| Crystal | Space group | Method | Partial DOS of Y 4d states at E_F per eV and Y atom | Partial DOS of Ru 4d states at E_F per eV and Ru atom | Partial DOS of P 3p states at E_F per eV and P atom |
|---|---|---|---|---|---|
| YRuP | Pnma | r²SCAN | 0.35 | 0.54 | 0.15 |